Simulation summary

* ZrW2Si2 [P4/mbm]: r2SCAN+SOC cell volume V 156.4 Å³, number of formula units Z 2
* BaAg2SnS4 [I222]: MACE-MPA-0 (machine-learned potential) unit-cell volume 416.0 Å³, number of atoms in the cell 16, volume per atom 26.00 Å³
* chalcopyrite-type zinc silicon phosphide: PET-OMat-S+D3(BJ) (machine-learned potential) unit cell volume (Z = 4) 298.0 Å³
* Ni<sub>2</sub>InTe [No. 57]: PBEsol unit cell volume (16 atoms) 272.7 Å³, volume per atom 17.04 Å³
* CdHg2ZnS4 [I-42m]: optB88-vdW unit cell volume 387.8 Å³, number of formula units Z 2
* Sn<sub>3</sub>SeTe<sub>2</sub> [No. 164]: vdW-DF3-opt2 unit-cell volume 182.6 Å³, number of atoms in the cell 6
* V3Ni [Pm-3n]: r2SCAN cell volume V (8 atoms) 99.60 Å³
* SrCaPt<sub>2</sub>SiGe<sub>5</sub> [No. 38]: PBEsol volume of the conventional unit cell 390.6 Å³, number of formula units Z 2
* Y4SiO8 [C2/m]: MACE-MPA-0 (machine-learned potential) unit-cell volume (Z = 2) 365.2 Å³
* MgCu<sub>2</sub>WN<sub>4</sub> [No. 121]: PET-MAD-S 1.6 (machine-learned potential) volume of the unit cell 188.8 Å³, number of formula units Z 2, volume per atom 11.80 Å³
* TiRuAs [No. 189]: r2SCAN+rVV10 unit cell volume 133.1 Å³, number of formula units Z 3, volume per atom 14.79 Å³
* ScCoAl4 [Pmma]: r2SCAN unit-cell volume (Z = 2) 190.2 Å³